DFT results

[r2SCAN meta-GGA] YbTl3 (Pm-3m): total magnetic moment = 0.00 μB per formula unit
[r2SCAN meta-GGA] defect chalcopyrite ZnGa2Se4: total magnetic moment = 0.00 μB per formula unit